DFT results

Compound	Method	Shortest distance across [Å]	Interface dipole [eV]
LuMg (100) (Pm-3m)/HfZrO4 (001) (P21) [ferroelectric hafnia (100)] interface	r2SCAN+rVV10	2.15	-0.68
Im-3m V(110) on Fd-3m Ca2Nb2O7(110)	r2SCAN+rVV10	1.75	1.57